Computed values

Within PBEsol, harmonic, RuGe in #221 (element: Ge) is found to have a PBEsol rms displacement of Ge along one axis at 298 K of 0.063 Å.